* CuFe2KO4 (space group P21): r2SCAN meta-GGA conventional cell volume 247.5 Å³, number of formula units Z 2, volume per atom 15.47 Å³